DFT results

## Ga2Th (I41/amd, No. 141)
MACE-MPA-0 (machine-learned potential) results
cell volume: 268.5 Å³
number of atoms in the cell: 12

## Ge3Ru3TaTi2 (Amm2, No. 38)
PET-OMat-S (machine-learned potential) results
unit cell volume (Z = 2): 276.1 Å³
volume per atom: 15.34 Å³

## Ca2CdO3 (Immm, No. 71)
DFT (r2SCAN) results
unit cell volume (Z = 2): 163.3 Å³

## CsSc2SnTe2 (P-3m1, No. 164)
DFT (r2SCAN) results
unit cell volume: 192.2 Å³
number of atoms in the cell: 6
volume per atom: 32.03 Å³

## Cu2HgSSe3Si (Cm, No. 8)
DFT (r2SCAN) results
unit cell volume: 346.4 Å³
number of atoms in the cell: 16
volume per atom: 21.65 Å³

## AgNiTi2 (P4/mmm, No. 123)
DFT (PBEsol) results
unit-cell volume: 58.34 Å³
number of atoms in the cell: 4

## FeHO2 (P63/mmc, No. 194)
r2SCAN+rVV10 results
unit cell volume: 70.40 Å³
number of formula units Z: 2
volume per atom: 8.800 Å³

## ordered Sr3As0.5P0.5Sb (Pmm2, No. 25)
DFT (PBEsol) results
conventional cell volume (10 atoms): 338.9 Å³

## Y3Au2Ag (P4/mmm)
MS-PBEl results
unit-cell volume (6 atoms): 140.3 Å³
volume per atom: 23.38 Å³

## Cs4K2Ni2O7 (P-1, No. 2)
r2SCAN+rVV10 results
volume of the conventional unit cell: 308.6 Å³
number of formula units Z: 1
volume per atom: 20.57 Å³

## ScSe4 (P4/mcc)
OFR2 results
cell volume: 234.0 Å³
number of atoms in the cell: 10

## ordered Sn0.25Si0.75 (P21/m, No. 11)
CHGNet 0.3.0 (machine-learned potential) results
conventional cell volume: 189.2 Å³
number of atoms in the cell: 8

## Ca2Ga4Pd3Zn (P-4m2, No. 115)
DFT (r2SCAN) results
cell volume (Z = 1): 189.0 Å³

## Ag2MgS2SeSiTe (Cc, No. 9)
DFT (r2SCAN) results
volume of the conventional unit cell: 840.0 Å³
number of atoms in the cell: 32

## Fe6PtPd (Cm)
EAM (force field) results
volume of the unit cell: 590.3 Å³
number of atoms in the cell: 48
volume per atom: 12.30 Å³

## In31Sb32Zr (P-43m, No. 215)
r2SCAN+rVV10 results
conventional cell volume: 2224 Å³
number of atoms in the cell: 64
volume per atom: 34.75 Å³

## AsGa6N2P3 (P3m1, No. 156)
DFT (r2SCAN) results
unit cell volume (12 atoms): 210.7 Å³
volume per atom: 17.56 Å³

## Ga2S2Se (I41md, No. 109)
DFT (r2SCAN) results
unit cell volume (Z = 4): 499.3 Å³

## cubic AsBaPt
DFT (r2SCAN) results
unit cell volume: 309.1 Å³
number of formula units Z: 4
volume per atom: 25.76 Å³

## As2SSc3 (P63/mmc, No. 194)
PET-OMat-S (machine-learned potential) results
unit cell volume (Z = 2): 239.4 Å³

## AgHfSn2 (P4/nmm, No. 129)
DFT (r2SCAN) results
volume of the unit cell (Z = 2): 170.2 Å³

## Au2HfTi (P4mm, No. 99)
r2SCAN+D3(BJ)-ATM results
unit cell volume: 71.67 Å³
number of formula units Z: 1
volume per atom: 17.92 Å³

## GaV3O8 (P21/m)
hybrid DFT (HSE06) results
unit cell volume (Z = 2): 271.0 Å³
volume per atom: 11.29 Å³

## Mg4TeSe2S (Pmn21)
DFT (r2SCAN) results
volume of the conventional unit cell: 431.8 Å³
number of formula units Z: 2

## CdCu2O4Sn (C2/m, No. 12)
DFT (PBEsol) results
unit-cell volume: 222.8 Å³
number of atoms in the cell: 16
volume per atom: 13.93 Å³

## C10H10Cl4N2Pt (C2/m)
r2SCAN+rVV10 results
unit cell volume (54 atoms): 612.0 Å³

## ordered CdS0.5Se0.5 (Pmn21, No. 31)
Stillinger-Weber (force field) results
unit cell volume: 209.8 Å³
number of atoms in the cell: 8

## CdI2-type MgI2 (P-3m1)
rev-vdW-DF2 results
volume of the conventional unit cell (3 atoms): 102.4 Å³

## SSn2Te (P4/mmm, No. 123)
MACE-MPA-0 (machine-learned potential) results
cell volume V: 116.5 Å³
number of formula units Z: 1

## C3Ge4Si (P3m1, No. 156)
DFT (PBEsol) results
unit cell volume: 120.7 Å³
number of atoms in the cell: 8
volume per atom: 15.08 Å³

## AgAlPdZn (F-43m, No. 216)
r2SCAN+SOC results
unit-cell volume (16 atoms): 236.9 Å³

## CoGaY (P-62m, No. 189)
SevenNet-0 (machine-learned potential) results
unit cell volume (9 atoms): 160.9 Å³